In32P31O (P-43m, No. 215) / r2SCAN+rVV10 / unit cell volume: 1613 Å³ / number of atoms in the cell: 64 / volume per atom: 25.20 Å³
B1 BaS / SCAN / unit cell volume (Z = 4): 264.1 Å³
Fe2IrCu (Cmmm) / DFT-r2SCAN / unit cell volume: 102.1 Å³ / number of formula units Z: 2 / volume per atom: 12.76 Å³
GaAlO3 (Pna21, No. 33) / DFT-r2SCAN / unit cell volume (40 atoms): 384.4 Å³